Simulation summary

1. SrSc2F8 [No. 12], calculated at 300 K: r²SCAN intragranular κ_lat along the a axis (grain size 100 nm) 3.1 W/mK, lattice contribution to the thermal conductivity along b within one grain of size 100 nm 2.4 W/mK, lattice thermal conductivity along the c axis within a single 100 nm grain 3.1 W/mK
2. lithium thiogallate (LiGaS2) [No. 122]: PET-OMat-S (machine-learned potential) formation energy -1.04 eV per atom